Computed values

RbAgAc2F8 (space group Pmmm, orthorhombic) was studied in DFT-r2SCAN, where its electron effective mass along the b axis equals 0.60 m_e, its electron effective mass along a equals 0.61 m_e and its me* along c equals 0.78 m_e.